Computed values

DFT (r2SCAN) gives La3MnP3Se (space group R3m) a density of 4.91 g/cm³ and a cohesive energy of 5.06 eV/atom. DFT (r2SCAN) predicts that YSe (space group P-6m2) has a density of 5.67 g/cm³, a cohesive energy of 5.29 eV/atom and a states at Fermi level of 0.249 per eV per atom. DFT (r2SCAN) gives AgF2 (space group C2) a density of 5.63 g/cm³ and a cohesive energy of 2.82 eV/atom. Experimentally, AgF2 (orthorhombic, Pbca) has a density of 5.942 g/cm³. r²SCAN+U gives ZnFeRuO4 (space group Imma) a density of 6.25 g/cm³, an energy above competing phases of 42 meV/atom and a states at Fermi level of 0.13 per eV per atom.